{"compound": "Ca₂(O₂)F₂", "space_group": "C2/m, monoclinic", "method": "r2SCAN meta-GGA", "ratio of bulk modulus to shear modulus": 2.04, "longitudinal elastic wave velocity (vl) [km s⁻¹]": 6.88, "transverse sound velocity [km s⁻¹]": 3.75, "average acoustic velocity [km s⁻¹]": 4.18, "Debye temperature θD [K]": 531, "lower limit of lattice thermal conductivity [W m⁻¹ K⁻¹]": 1.5}
{"compound": "BiGaCrO6", "space_group": "P42nm", "method": "r2SCAN meta-GGA", "ratio of bulk modulus to shear modulus": 2.57, "longitudinal elastic wave velocity (vl) [km s⁻¹]": 6.55, "transverse sound velocity [km s⁻¹]": 3.31, "average acoustic velocity [km s⁻¹]": 3.72, "Debye temperature θD [K]": 498, "lower limit of lattice thermal conductivity [W m⁻¹ K⁻¹]": 1.5}
{"compound": "MgBe₂Se₃", "space_group": "Cc, monoclinic", "method": "r2SCAN meta-GGA", "ratio of bulk modulus to shear modulus": 1.88, "longitudinal elastic wave velocity (vl) [km s⁻¹]": 5.44, "transverse sound velocity [km s⁻¹]": 3.03, "average acoustic velocity [km s⁻¹]": 3.38, "Debye temperature θD [K]": 371, "lower limit of lattice thermal conductivity [W m⁻¹ K⁻¹]": 0.87}
{"compound": "La₄Mg₃Sn", "space_group": "R3̄m, rhombohedral", "method": "r2SCAN meta-GGA", "remark": "metallic, and in good metals electrons carry most of the heat", "ratio of bulk modulus to shear modulus": 1.91, "longitudinal elastic wave velocity (vl) [km s⁻¹]": 3.62, "transverse sound velocity [km s⁻¹]": 2.01, "average acoustic velocity [km s⁻¹]": 2.24, "Debye temperature θD [K]": 211, "lower limit of lattice thermal conductivity [W m⁻¹ K⁻¹]": 0.43}
{"compound": "CaVSiO₅", "space_group": "C2/c, monoclinic", "method": "r²SCAN+U", "ratio of bulk modulus to shear modulus": 1.91, "longitudinal elastic wave velocity (vl) [km s⁻¹]": 8.06, "transverse sound velocity [km s⁻¹]": 4.48, "average acoustic velocity [km s⁻¹]": 4.99, "Debye temperature θD [K]": 663, "lower limit of lattice thermal conductivity [W m⁻¹ K⁻¹]": 1.9}
{"compound": "Sc₃ZrC₂S₂", "space_group": "P3m1, trigonal", "method": "r2SCAN meta-GGA", "remark": "metallic, and in good metals electrons carry most of the heat", "ratio of bulk modulus to shear modulus": 1.37, "longitudinal elastic wave velocity (vl) [km s⁻¹]": 8.15, "transverse sound velocity [km s⁻¹]": 4.96, "average acoustic velocity [km s⁻¹]": 5.48, "Debye temperature θD [K]": 656, "lower limit of lattice thermal conductivity [W m⁻¹ K⁻¹]": 1.6}
{"compound": "C26H18N4", "space_group": "P-1", "method": "r²SCAN+rVV10", "ratio of bulk modulus to shear modulus": 2.09, "longitudinal elastic wave velocity (vl) [km s⁻¹]": 3.78, "transverse sound velocity [km s⁻¹]": 2.04, "average acoustic velocity [km s⁻¹]": 2.28, "Debye temperature θD [K]": 319, "lower limit of lattice thermal conductivity [W m⁻¹ K⁻¹]": 0.97}
{"compound": "CrSnTe₃", "space_group": "P2₁/m, monoclinic", "method": "r²SCAN+rVV10", "remark": "metallic, and in good metals electrons carry most of the heat", "ratio of bulk modulus to shear modulus": 2.22, "longitudinal elastic wave velocity (vl) [km s⁻¹]": 2.91, "transverse sound velocity [km s⁻¹]": 1.54, "average acoustic velocity [km s⁻¹]": 1.72, "Debye temperature θD [K]": 167, "lower limit of lattice thermal conductivity [W m⁻¹ K⁻¹]": 0.35}
{"compound": "columbite CoNb₂O₆", "method": "r²SCAN+U", "ratio of bulk modulus to shear modulus": 2.28, "longitudinal elastic wave velocity (vl) [km s⁻¹]": 6.81, "transverse sound velocity [km s⁻¹]": 3.58, "average acoustic velocity [km s⁻¹]": 4.00, "Debye temperature θD [K]": 529, "lower limit of lattice thermal conductivity [W m⁻¹ K⁻¹]": 1.5}
{"compound": "Zr₄AuC₂", "space_group": "Cmcm, orthorhombic", "method": "r2SCAN meta-GGA", "remark": "metallic, and in good metals electrons carry most of the heat", "ratio of bulk modulus to shear modulus": 1.83, "longitudinal elastic wave velocity (vl) [km s⁻¹]": 5.94, "transverse sound velocity [km s⁻¹]": 3.34, "average acoustic velocity [km s⁻¹]": 3.71, "Debye temperature θD [K]": 432, "lower limit of lattice thermal conductivity [W m⁻¹ K⁻¹]": 1.1}
{"compound": "Sc₃HfZn₂", "space_group": "P4/mmm, tetragonal", "method": "r2SCAN meta-GGA", "remark": "metallic, and in good metals electrons carry most of the heat", "ratio of bulk modulus to shear modulus": 1.64, "longitudinal elastic wave velocity (vl) [km s⁻¹]": 4.92, "transverse sound velocity [km s⁻¹]": 2.86, "average acoustic velocity [km s⁻¹]": 3.17, "Debye temperature θD [K]": 347, "lower limit of lattice thermal conductivity [W m⁻¹ K⁻¹]": 0.80}
{"compound": "PtTeS", "space_group": "P3m1, trigonal", "method": "r²SCAN+rVV10", "remark": "metallic, and in good metals electrons carry most of the heat", "ratio of bulk modulus to shear modulus": 1.59, "longitudinal elastic wave velocity (vl) [km s⁻¹]": 3.55, "transverse sound velocity [km s⁻¹]": 2.07, "average acoustic velocity [km s⁻¹]": 2.30, "Debye temperature θD [K]": 248, "lower limit of lattice thermal conductivity [W m⁻¹ K⁻¹]": 0.56}